Simulation summary

Formula	Space group	Functional	Lowest optical phonon at the zone centre (negative if imaginary) [cm⁻¹]
InAl2P2Sb	I-4m2	PBEsol	66.11